First-principles data

r2SCAN+D3(BJ) run on SNF (space group P-421c) finished: conventional cell volume = 345.6 Å³, number of formula units Z = 8
PBEsol run on monoclinic Au8Zn2Mg (space group C2/m) finished: conventional cell volume (22 atoms) = 361.2 Å³, volume per atom = 16.42 Å³
r2SCAN+U run on cubic Cs4Mn3Cl12 (space group Im-3m) finished: conventional cell volume = 1082 Å³, number of atoms in the cell = 38, volume per atom = 28.47 Å³
MACE-MPA-0 (machine-learned potential) run on monoclinic Cu5Al (space group P2/m) finished: conventional cell volume = 74.28 Å³, number of atoms in the cell = 6, volume per atom = 12.38 Å³
PBEsol run on tetragonal Cd4SrO5 (space group I4/m) finished: conventional cell volume (20 atoms) = 271.8 Å³, volume per atom = 13.59 Å³
SevenNet-0 (machine-learned potential) run on trigonal RbZnInCl6 (space group P312) finished: conventional cell volume (9 atoms) = 277.1 Å³
MACE-MPA-0 (machine-learned potential) run on orthorhombic In3Al2P3As2 (space group Imm2) finished: conventional cell volume (20 atoms) = 503.5 Å³
HSE06+D3 run on MgSe (space group P4/nmm) finished: conventional cell volume = 94.43 Å³, number of atoms in the cell = 4
r2SCAN run on LiPdGa2 (space group Fm-3m) finished: conventional cell volume (16 atoms) = 227.9 Å³
r2SCAN run on rhombohedral PbZnSe2 (space group R-3m) finished: conventional cell volume (hexagonal axes, Z = 3) = 284.7 Å³
r2SCANh run on monoclinic Pb2Ti3O8 (space group P21/m) finished: conventional cell volume (26 atoms) = 367.4 Å³
r2SCAN run on orthorhombic Al2BAs2Sb (space group Imm2) finished: conventional cell volume = 256.6 Å³, number of atoms in the cell = 12, volume per atom = 21.38 Å³